With r2SCAN+U, we obtain for Bi₆VO₈(PO₄)₂ [C2] a mean Bader charge (Bi) of 2.02 e, a mean Bader charge (V) of 2.24 e, a mean Bader charge (P) of 3.85 e and a mean Bader charge (O) of -1.38 e. With r2SCAN, we obtain for Sc₂TaRu₃ [Cmmm] a mean Bader charge (Sc) of 1.52 e, a mean Bader charge (Ta) of 1.24 e and a mean Bader charge (Ru) of -1.42 e. With r2SCAN, we obtain for Pt₂Zn [P2/m] a mean Bader charge (Pt) of -0.36 e and a mean Bader charge (Zn) of 0.71 e. Calculations on La₂AlSi₃ [Imm2] with r2SCAN yield a mean Bader charge (La) of 1.38 e, a mean Bader charge (Al) of 0.99 e and a mean Bader charge (Si) of -1.25 e. With r2SCAN, we obtain for Mg₃SiO₄F₂ norbergite a mean Bader charge (Mg) of 1.78 e, a mean Bader charge (Si) of 3.30 e, a mean Bader charge (O) of -1.70 e and a mean Bader charge (F) of -0.91 e. With r2SCAN+rVV10, we obtain for C₆H₁₈N₂O₆P₂ [P2₁/c] a mean Bader charge (C) of 0.06 e, a mean Bader charge (H) of 0.20 e, a mean Bader charge (P) of 3.68 e, a mean Bader charge (O) of -1.52 e and a mean Bader charge (N) of -1.10 e. With r2SCAN, we obtain for Y2Ni3AlGe4 [P-4m2] a mean Bader charge (Y) of 1.72 e, a mean Bader charge (Ni) of -0.58 e, a mean Bader charge (Al) of 1.73 e and a mean Bader charge (Ge) of -0.86 e. With r2SCAN, we obtain for Y₂CoPtSi₄ [Amm2] a mean Bader charge (Y) of 1.72 e, a mean Bader charge (Co) of -1.04 e, a mean Bader charge (Pt) of -2.30 e and a mean Bader charge (Si) of -0.03 e. Calculations on Cs₂S₂ [P4₁2₁2] with r2SCAN+rVV10 yield a mean Bader charge (Cs) of 0.79 e and a mean Bader charge (S) of -0.79 e. Calculations on K₃CrS₄ [Fmm2] with r2SCAN+rVV10 yield a mean Bader charge (K) of 0.81 e, a mean Bader charge (Cr) of 1.39 e and a mean Bader charge (S) of -0.96 e. Calculations on Cs₃H₂Br [P-3m1] with r2SCAN+rVV10 yield a mean Bader charge (Cs) of 0.79 e, a mean Bader charge (H) of -0.77 e and a mean Bader charge (Br) of -0.83 e. With r2SCAN, we obtain for La₂Au₆Ga [P-3m1] a mean Bader charge (La) of 1.72 e, a mean Bader charge (Au) of -0.67 e and a mean Bader charge (Ga) of 0.57 e. Calculations on C₁₀H₁₀N₁₂NiO₂ [P2₁/c] with r2SCAN+rVV10 yield a mean Bader charge (Ni) of 1.30 e, a mean Bader charge (C) of 0.67 e, a mean Bader charge (O) of -1.25 e, a mean Bader charge (N) of -0.73 e and a mean Bader charge (H) of 0.32 e. Calculations on Tl2CaPbO6 [R3] with r2SCAN yield a mean Bader charge (Tl) of 1.58 e, a mean Bader charge (Ca) of 1.61 e, a mean Bader charge (Pb) of 2.11 e and a mean Bader charge (O) of -1.15 e. With r2SCAN, we obtain for CaGa [Cmcm] a mean Bader charge (Ca) of 1.34 e and a mean Bader charge (Ga) of -1.34 e. Calculations on ZrWGe [Pnma] with r2SCAN yield a mean Bader charge (Zr) of 1.44 e, a mean Bader charge (W) of -0.19 e and a mean Bader charge (Ge) of -1.25 e. Calculations on C10H8Cl2N2OSV [P-1] with r2SCAN+rVV10 yield a mean Bader charge (N) of -1.36 e, a mean Bader charge (H) of 0.12 e, a mean Bader charge (V) of 1.94 e, a mean Bader charge (C) of 0.18 e, a mean Bader charge (O) of -0.81 e and a mean Bader charge (S) of 0.17 e. Calculations on La2AgSi [Amm2] with r2SCAN yield a mean Bader charge (La) of 1.33 e, a mean Bader charge (Ag) of -1.16 e and a mean Bader charge (Si) of -1.49 e. Calculations on Pd₂PtTe₂ [Ibam] with r2SCAN yield a mean Bader charge (Pd) of -0.09 e, a mean Bader charge (Pt) of -0.42 e and a mean Bader charge (Te) of 0.30 e.